Crystal & Symmetry & observed & Method & Raman shift of the strongest line [cm⁻¹] & Strongest Raman peak area as % of total spectral area & Scattering efficiency of the most intense Raman band [×10⁻⁹ per cm per sr] & Raman scattering efficiency dS/dΩ summed over all modes [×10⁻⁹ per cm per sr] & Orientationally averaged clamped-ion permittivity \\
\hline
bulk Janus 3R-molybdenum sulfoselenide & - & - & r²SCAN+rVV10 and r²SCAN & 296 & 67 & 3700 & 5500 & 12.62 \\
marcasite-type FeP2 & Pnnm & - & DFT (r2SCAN) & 444 & 73 & 3400 & 4600 & 18.36 \\
cubic zirconium pyrovanadate & Pa-3 & - & DFT (r2SCAN) & 795 & 52 & 930 & 1800 & 3.86 \\
tetragonal Br4I2PdRb2 & I4/mmm & - & r²SCAN+rVV10 and r²SCAN & 131 & 99 & 4.5e+06 & 4.5e+06 & 9.98 \\
tetragonal sodium orthothiostannate & P-421c & - & DFT (r2SCAN) & 333 & 52 & 710 & 1400 & 3.81 \\
orthorhombic Ca2GeP2 & Cmc21 & - & DFT (r2SCAN) & 204 & 13 & 4100 & 32000 & 11.14 \\
G-lanthanum pyrosilicate & - & - & DFT (r2SCAN) & 315 & 8 & 20 & 270 & 3.22 \\
MoO3 & Pc & MoO3 (Pnma): electronic permittivity = 5.31 & r²SCAN+rVV10 and r²SCAN & 101 & 22 & 5700 & 26000 & 5.52 \\